Computed values

Formula & Symmetry & System & Functional & Remark & Result \\
\hline
monoclinic MnNbO4 & Pm, No. 6 & - & r²SCAN+U & - & electron density of states mass 4.0 m_e; effective density of conduction states at 300 K 2e+20 per cm³; distance to the next conduction band of its spin 1.07 eV; hole mass 2.0 m_e; hole density of states mass 2.2 m_e; effective density of valence states at 300 K 8.4e+19 per cm³ \\
hexagonal ZnIn2S4 & P63mc, No. 186 & sheet, 1-layer & DFT (LDA) & - & cleavage energy 0.46 J/m² \\
Co8Ir & I4/mmm & - & DFT-r2SCAN & - & colour CIELAB (L*) 84 \\
orthorhombic Rb2Au3Tl & Pmma, No. 51 & - & DFT-r2SCAN & - & permittivity at 633 nm (ε1) -2.9; permittivity at 633 nm (ε2) 21 \\
trigonal LaMnBiO6 & P312, No. 149 & - & DFT-r2SCAN & not the ground state & lowest optical phonon at the zone centre (negative if imaginary) 109.0 cm⁻¹ \\
cadmium tin phosphide (100) with an AlGaAs2 (001) [zincblende (100)] overlayer, fit 4 & - & - & r²SCAN+rVV10 & - & shortest distance across 2.34 Å \\
trigonal Sr3FeGe2O9 & P-3m1, No. 164 & - & r²SCAN+U & - & interband ε2 (3 eV) 2.8; interband ε2 (5 eV) 1.1 \\
La2CuIn8 & P4/mmm & - & DFT-r2SCAN & - & bulk modulus 58 GPa \\
Ga5N4P & I-4m2 & +1% biaxial strain in the (001) plane & rSCAN & - & density of states within about 0.2 eV of the Fermi level 0.031 states/eV per atom \\
triclinic C28H28Br2N4O10Zn & P-1, No. 2 & - & r²SCAN+rVV10 & - & hole mass (along a) 2.3 m_e; hole mass (at 8° from b) 25 m_e \\
SrCoAgP & P4/nmm & - & DFT-r2SCAN & - & electrons per atom (filled shells, Co 3d) 8.0; band centre from the Fermi level (filled shells, Co 3d) -2.21 eV; electrons per atom (filled shells, Ag 4d) 9.9; band centre from the Fermi level (filled shells, Ag 4d) -4.79 eV; electrons per atom (filled shells, P 3p) 4.1; band centre from the Fermi level (filled shells, P 3p) -4.26 eV \\
cubic Sc3Al & Pm-3m, No. 221 & - & DFT-PBEsol & - & computed band gap 0.00 eV \\
orthorhombic Ba3CaBi2O9 & Immm, No. 71 & - & DFT-r2SCAN & - & density 7.09 g/cm³ \\
monoclinic Ti6Pt5Cu & C2/m, No. 12 & - & DFT-r2SCAN & - & field gradient Vzz (Cu) 0.50 ×10²¹ V/m²; field gradient's asymmetry (Cu) 0.45; quadrupole coupling size (Cu) 2.65 MHz; highest NQR line (Cu) 1.37 MHz \\
CoCu11 & C2/m & - & DFT-r2SCAN & - & formation energy 0.04 eV per atom \\
tetragonal ordered AlAs0.8Sb0.2 & I-4, No. 82 & +0.75% [001] uniaxial strain & DFT-HSE06 & - & computed smallest direct gap 2.367 eV; hole mass (harmonic mean over directions) 0.264 m_e; energy relative to the unstrained cell 0.316 meV/atom; uniaxial stress, positive in tension 0.617 GPa \\